According to PET-OMat-S (machine-learned potential), tetragonal W3Mo2 [I4/mmm, tetragonal] has a unit cell volume (10 atoms) of 160.2 Å³. According to DFT (r2SCAN), VCrSi4 [P2] has a unit cell volume of 217.6 Å³, a number of atoms in the cell of 18 and a volume per atom of 12.09 Å³. According to hybrid DFT (HSE06), tetragonal ZrInAl2 [P4/mmm, tetragonal] has a unit cell volume of 75.07 Å³ and a number of atoms in the cell of 4. At the DFT (r2SCAN) level, monoclinic Cs2AsP2 [C2/m, monoclinic] shows a unit cell volume (20 atoms) of 757.0 Å³ and a volume per atom of 37.85 Å³.